crystal  symmetry  functional  coefficient of the T-linear term in the electronic heat capacity [mJ/(mol K²)]
Ni8Cd  I4/mmm  PBEsol+DMFT  147.06
TaMoO4  Cmmm  PBEsol+DMFT  20.544